Computed values

Calculations on monoclinic Ta5Ni6Sn6 in Cm with DFT-r2SCAN yield a unit cell volume (Z = 2) of 622.9 Å³.
Calculations on trigonal CdGa2HfO6 in P-3m1 with r²SCAN+D3(BJ)-ATM yield a unit cell volume (10 atoms) of 116.8 Å³.
With DFT-r2SCAN, we obtain for Mg2Ni6B in Fm-3m a unit cell volume (36 atoms) of 402.5 Å³ and a volume per atom of 11.18 Å³.
With r²SCAN+rVV10, we obtain for Ba4NI4Br in I222 a unit cell volume (20 atoms) of 836.4 Å³.
Calculations on monoclinic PtPdGeSi in Cm with PET-OMAD-S (machine-learned potential) yield a unit cell volume (Z = 8) of 490.7 Å³.
Calculations on tetragonal WPd8 in I4/mmm with GFN1-xTB (tight binding) yield a unit cell volume (18 atoms) of 283.3 Å³.
With DFT-PBEsol, we obtain for tetragonal AuZn2Ag in P4/mmm a unit cell volume (4 atoms) of 61.02 Å³.
With HSE06+D3, we obtain for Ca2Ga2Se2S3 in P-3m1 a unit cell volume of 209.0 Å³, a number of atoms in the cell of 9 and a volume per atom of 23.22 Å³.
Calculations on monoclinic Ga3AlSb4 in Pm with PET-OMat-S (machine-learned potential) yield a unit cell volume of 240.8 Å³, a number of formula units Z of 1 and a volume per atom of 30.10 Å³.
With DFT-r2SCAN, we obtain for rhombohedral Sr24Nb15SbO64 in R3m a unit cell volume (hexagonal axes, 312 atoms) of 4892 Å³ and a volume per atom of 15.68 Å³.
Calculations on rhombohedral Cs8In11I in R-3c with r²SCAN+rVV10 yield a unit cell volume (hexagonal axes, Z = 6) of 5252 Å³.
Calculations on monoclinic OsO(PO4) in C2/c with DFT-r2SCAN yield a unit cell volume of 344.7 Å³ and a number of atoms in the cell of 28.
Calculations on vacancy-ordered double perovskite Rb2SnCl6 with DFT-PBEsol yield a unit cell volume of 1027 Å³ and a number of atoms in the cell of 36.
With r²SCAN+U, we obtain for tetragonal AlVSbO6 in P42nm a unit cell volume (Z = 2) of 181.1 Å³.
With r²SCAN+rVV10, we obtain for monoclinic NaMgPO4 in P21 a unit cell volume (Z = 8) of 721.3 Å³ and a volume per atom of 12.88 Å³.
Calculations on tetragonal Ba2Sb in I4/mmm with DFT-r2SCAN yield a unit cell volume (12 atoms) of 523.1 Å³ and a volume per atom of 43.59 Å³.
Calculations on rhombohedral AlInS2 in R-3m with optB88-vdW yield a unit cell volume (hexagonal axes) of 249.9 Å³, a number of atoms in the cell of 12 and a volume per atom of 20.82 Å³.
Calculations on WC-type MoN in P-6m2 with DFT-PBEsol yield a unit cell volume (2 atoms) of 19.76 Å³.
With DFT-HSE06, we obtain for orthorhombic HoAlO3 a unit cell volume of 200.8 Å³ and a number of formula units Z of 4.
With DFT-PBEsol, we obtain for tetragonal Sr2ZrNbO6 in P4/mmm a unit cell volume (10 atoms) of 135.3 Å³.
Calculations on orthorhombic Zr2TaNb2N5 in Imm2 with DFT-PBE yield a unit cell volume (Z = 2) of 226.2 Å³.
Calculations on ZrTeSe in P-3m1 with r²SCAN+rVV10 yield a unit cell volume (12 atoms) of 340.3 Å³ and a volume per atom of 28.36 Å³.
Calculations on Nb2PdTe6 in C2/m with r²SCAN+rVV10 yield a unit cell volume of 491.6 Å³ and a number of atoms in the cell of 18.
Calculations on monoclinic Ca2ZrTeO6 in P21 with DFT-r2SCAN yield a unit cell volume (20 atoms) of 275.6 Å³.